Simulation summary

Rh3CuIn2 [P4/mmm]
functional: r2SCAN meta-GGA
worst-axis resistivity scaling figure of merit ρ0 × λ: 18.7 ×10⁻¹⁶ Ω m²